With r²SCAN, we obtain for a neutral Rb vacancy in Rb2KHoF6 (space group P21/c) (Rb-rich) a defect formation enthalpy ΔHf of 7.12 eV.
With GGA-PBEsol, we obtain for the neutral Al vacancy (V_{Al}) in Y4AlSe2 (space group P2_1/m) (28-site supercell, all Δμ = 0 relative to the elemental phases) (remark: doubtful: it relaxed to a cell whose proportions differ from the given one's by over 8%) a defect formation enthalpy ΔHf of 1.74 eV.
With r2SCAN+rVV10, we obtain for a neutral As vacancy (7-fold site) in HfZrTiPdNi3As4 (space group P1) (33-atom cell, from the pure elements) a defect formation enthalpy ΔHf of 4.02 eV.
With PET-OMat-S (machine-learned potential), we obtain for the neutral B self-interstitial (B_{i}) in Nb2FeB2 (space group P4/mbm) (30-site supercell, all Δμ = 0 relative to the elemental phases) a defect formation enthalpy ΔHf of 0.59 eV.
Calculations on the neutral Ba vacancy (V_{Ba}) (20-fold site) in Ba3Rh7B2 (space group C2/m) (36-site supercell, all Δμ = 0 relative to the elemental phases) with r2SCAN+D3(BJ)+SOC (remark: doubtful: it includes the strain energy of another functional's geometry) yield a defect formation enthalpy ΔHf of 2.89 eV.
With r2SCAN+SOC, we obtain for the neutral Rh vacancy (V_{Rh}) (site 3 of 3) in Mo2IrRh5 (space group Amm2) (32-site supercell, all Δμ = 0 relative to the elemental phases) (remark: doubtful: it includes the strain energy of another functional's geometry) a defect formation enthalpy ΔHf of 2.36 eV.
Calculations on the neutral La vacancy (V_{La}) (15-fold site) in La3Pt3Ge (space group P-1) (28-site supercell, all Δμ = 0 relative to the elemental phases) with r2SCAN+rVV10 yield a defect formation enthalpy ΔHf of 3.89 eV.
Calculations on a neutral Cu-on-As antisite (4-fold site) in Ca2AgCu4As3 (space group P-4m2) (30-atom cell, from the pure elements) with HSE06 (remark: doubtful: it includes the strain energy of another functional's geometry) yield a defect formation enthalpy ΔHf of 1.36 eV.
Calculations on a neutral Co vacancy (next to 9 Co and 3 Fe) in FeCo3 (space group R-3m) (36-atom cell, Fe-rich) with PET-OMat-S (machine-learned potential) yield a defect formation enthalpy ΔHf of 1.86 eV.
Calculations on the neutral Pt vacancy (V_{Pt}) in Cr3Si-type Nb3Pt (Pt-rich growth conditions) with r²SCAN yield a defect formation enthalpy ΔHf of 4.84 eV.
With r²SCAN, we obtain for the neutral N vacancy (V_{N}) in PdTi39N40 (space group I4/m) (N-rich growth conditions) a defect formation enthalpy ΔHf of 0.46 eV.
With r²SCAN, we obtain for the neutral Ge vacancy (V_{Ge}) in Sr3MgGeN4 (space group Pnna) (Ge-rich growth conditions) a defect formation enthalpy ΔHf of 5.37 eV.
With r²SCAN, we obtain for the neutral Ru vacancy (V_{Ru}) in LaRu2Ge2 (space group I4/mmm) (Ru-rich growth conditions) a defect formation enthalpy ΔHf of 1.54 eV.
Calculations on a neutral Co antisite on the Ga site (Co_{Ga}) in Y2Co2Ga (space group P4/mbm) (30-site supercell, all Δμ = 0 relative to the elemental phases) with HSE06 (remark: doubtful: it includes the strain energy of another functional's geometry) yield a defect formation enthalpy ΔHf of 0.83 eV.
With r²SCAN, we obtain for a neutral Ag vacancy in YAg2 (space group I4/mmm) (Ag-rich) a defect formation enthalpy ΔHf of 1.18 eV.
With mBEEF, we obtain for a neutral Ta vacancy (next to 4 C and 2 N) in Ta4WC2N3 (space group Cm) (30-atom cell, from the pure elements) (remark: doubtful: it includes the strain energy of another functional's geometry) a defect formation enthalpy ΔHf of 5.16 eV.
With r²SCAN, we obtain for the neutral Ge vacancy (V_{Ge}) in Zr5Ge4 (space group P4_12_12) (8b lattice site, (x, y, z) = (0.14, 0.8, 0.92), Ge-rich chemical potential limit) a defect formation enthalpy ΔHf of 3.37 eV.
Calculations on a neutral Fe vacancy in UFe3B2 (space group P6/mmm) (36-atom cell, from the pure elements) with r²SCAN (remark: doubtful: it includes the strain energy of another functional's geometry) yield a defect formation enthalpy ΔHf of 1.95 eV.
Calculations on a neutral F vacancy in LiF2H (space group R-3m) (32-atom cell, from the pure elements) with MS2 (remark: doubtful: it includes the strain energy of another functional's geometry) yield a defect formation enthalpy ΔHf of 5.90 eV.
With BEEF-vdW, we obtain for a neutral Ga vacancy (site 3 of 3) in Y2Pt3ZnGa4 (space group P-4m2) (30-atom cell, from the pure elements) (remark: doubtful: it includes the strain energy of another functional's geometry) a defect formation enthalpy ΔHf of 0.76 eV.
With MACE-MPA-0 (machine-learned potential), we obtain for a neutral Co vacancy in ErCoGa5 (space group P4/mmm) (28-atom cell, from the pure elements) a defect formation enthalpy ΔHf of 1.59 eV.
With PET-OMat-S (machine-learned potential), we obtain for a neutral interstitial H atom (H_{i}) in MgAuIn (space group P-62m) (27-site supercell, all Δμ = 0 relative to the elemental phases) a defect formation enthalpy ΔHf of 0.64 eV.
With PBEsol+D3(BJ), we obtain for the neutral As vacancy (V_{As}) (site 2 of 4) in In4GaAs4Sb (space group Cm) (30-site supercell, all Δμ = 0 relative to the elemental phases) (remark: doubtful: it includes the strain energy of another functional's geometry) a defect formation enthalpy ΔHf of 2.64 eV.
Calculations on a neutral Si vacancy in YMn2SiN (space group Cmcm) (Si-rich) with r²SCAN yield a defect formation enthalpy ΔHf of 2.72 eV.
Calculations on a neutral Y antisite on the Rh site (Y_{Rh}) in Y2RhSi2 (space group C2/m) (30-site supercell, all Δμ = 0 relative to the elemental phases) with PET-MAD-S 1.6 (machine-learned potential) yield a defect formation enthalpy ΔHf of 2.80 eV.
With r²SCAN, we obtain for a neutral H interstitial in TiNbMo6 (space group Amm2) (32-atom cell, from the pure elements) a defect formation enthalpy ΔHf of 0.05 eV.
Calculations on the neutral Ga vacancy (V_{Ga}) in defect chalcopyrite mercury selenogallate (space group I-4) (Ga-rich growth conditions) with r²SCAN yield a defect formation enthalpy ΔHf of 3.58 eV.
With GGA-PBEsol, we obtain for a neutral B interstitial in Zr7TiN8 (space group P4/mmm) (32-atom cell, from the pure elements) a defect formation enthalpy ΔHf of 3.48 eV.
With r²SCAN, we obtain for a neutral Co vacancy in Fe7Co (space group I4/mmm) (Co-rich) a defect formation enthalpy ΔHf of 2.64 eV.
With GGA-PBEsol, we obtain for the neutral Ru vacancy (V_{Ru}) (14-fold site) in Ru3IrCu2Al6 (space group P4/mmm) (48-site supercell, all Δμ = 0 relative to the elemental phases) a defect formation enthalpy ΔHf of 1.48 eV.
Calculations on a neutral Ru vacancy in Ba3CaRu2O9 (space group P-3m1) (Ru-rich) with r²SCAN yield a defect formation enthalpy ΔHf of 7.33 eV.
Calculations on the neutral Si vacancy (V_{Si}) (site 4 of 5) in Pt2Ni6Ge3Si5 (space group Pm) (32-site supercell, all Δμ = 0 relative to the elemental phases) with AM05 (remark: doubtful: it includes the strain energy of another functional's geometry) yield a defect formation enthalpy ΔHf of 2.41 eV.